First-principles data

1. SnGe7Te8 (R3m), Te 3d5/2 core level: HSE06 binding energy with respect to the top of the valence band 569.85 eV
2. SbSiTe₃ (No. 148), element: Sb: PBEsol, harmonic minimum PBEsol ω_opt at Γ (< 0 if imaginary) 35 cm^-1, PBEsol maximum zone-center phonon frequency without the nonanalytic term 489 cm^-1, minimum phonon wavenumber over wave vectors that double the unit cell (DFT-PBEsol, negative when imaginary) 19 cm^-1, largest imaginary phonon frequency from PBEsol (shown as negative, 0 if none) 0 cm^-1, ω_max (PBEsol phonons) 490 cm^-1, PBEsol mean phonon frequency ⟨ω⟩ 135 cm^-1